{"compound": "Hf₂ZrN", "space_group": "Pnna", "method": "r²SCAN", "field gradient Vzz (Hf) [×10²¹ V/m²]": 16.3, "field gradient's asymmetry (Hf)": 0.16, "quadrupole coupling size (Hf) [MHz]": 1332, "highest NQR line (Hf) [MHz]": 285, "field gradient Vzz (Zr) [×10²¹ V/m²]": -8.98, "field gradient's asymmetry (Zr)": 0.60}
{"compound": "C₈H₁₆N₂O₆S", "space_group": "C2/c", "method": "r2SCAN+rVV10", "energy above hull [meV/atom]": 104, "cohesive energy [eV/atom]": 4.46, "density [g/cm³]": 1.59}